Calculated properties

TmMnO3 in Pnma | PBEsol | magnetic moment: 5.02 μB per formula unit
tetragonal intermetallic Ta$_{13}$Nb$_{2}$ in No. 136 | r2SCAN | magnetic moment: 0.00 μB per formula unit
orthorhombic indium tin selenide In$_{2}$SnSe$_{4}$ in No. 66 | rev-vdW-DF2 | net moment: 0.00 μB/formula unit
Y2Ni2Al in Immm | r2SCAN | total spin moment: 0.00 μB/formula unit
trigonal francium plutonium bromide Fr$_{2}$PuBr$_{6}$ in No. 164 | r²SCAN+rVV10 | total magnetic moment: 0.00 μB per formula unit
rhombohedral intermetallic Hf$_{2}$MnAl$_{3}$ in No. 166 | r2SCAN | total magnetic moment: 0.00 μB per formula unit
monoclinic vanadium phosphide VP$_{2}$ in No. 12 | r2SCAN | net moment per formula unit: 0.00 μB
monoclinic Sr$_{2}$EuNb$_{4}$O$_{8}$Te in No. 11 | r2SCAN (remark: the magnetic order is undecided) | total spin moment per formula unit: 7.00 μB
triclinic Zn$_{8}$Ge$_{8}$Te$_{8}$SO$_{47}$ in No. 1 | PBE0 | net moment per formula unit: 0.00 μB
tetragonal neodymium iridium boride NdIr$_{4}$B$_{4}$ in No. 86 | r2SCAN (remark: 4f moments left out) | total magnetic moment per formula unit: 0.00 μB
orthorhombic Al$_{2}$Si$_{34}$C$_{35}$O in No. 38 | r2SCAN | magnetic moment: 0.00 μB per formula unit
monoclinic thallium tin fluoride TlSnF$_{3}$ in No. 4 | r²SCAN+rVV10 | total magnetic moment per formula unit: 0.00 Bohr magnetons